formula; symmetry; method; field gradient Vzz (Ca) [×10²¹ V/m²]; field gradient's asymmetry (Ca); quadrupole coupling size (Ca) [MHz]; highest NQR line (Ca) [MHz]; field gradient Vzz (Si) [×10²¹ V/m²]; field gradient's asymmetry (Si)
Ca2Pd4Ga3Si; #115; DFT (r2SCAN); 0.78; 0.32; 0.771; 0.163; -2.44; 0.00